Nb7B6C3(010) surface (space group Cmmm)
functional: r2SCAN
remark: on the second side of (010), with the saddle 0.30 eV below the gas
r2SCAN activation energy for H2O dissociation from the gas phase: 0.00 eV